DFT results

Crystal, Space group, Case, Functional, Remark, Result
FrLaS2, P63/mmc, on the lattice of FrLuS2, SCAN+rVV10, -, calculated smallest direct gap 2.401 eV
Si1−xSnx (x = 0.09375)/Si1−xGex (x = 0.5625) interface grown on Si0.5Ge0.5(001), -, -, HSE06 + SOC, -, calculated band gap E_g of the first layer 0.839 eV; calculated band gap E_g of the second layer 0.966 eV
hexagonal Na1 Nb1 S2, P6_3/mmc, -, r2SCAN + SOC, "The undoped crystal's own electrons and holes change the coefficient by 10 μV/K or more up to 10¹⁹ per cm³ at 900 K, and the second set's often at heavier doping and lower temperature too. Those values hang on the gap, and on giving electrons and holes the same relaxation time. r2SCAN usually makes a gap too narrow. HSE06 gives these bands a gap of 1.12 eV", intrinsic carrier conc. (T = 600 K) 4.6e+16 cm^-3; intrinsic carrier conc. (T = 900 K) 1.2e+18 cm^-3
rhombohedral Al4 S1 Sb4 Zn1, R3m, -, WC, -, direction-averaged hole mass m_h (harmonic mean) 0.197 m₀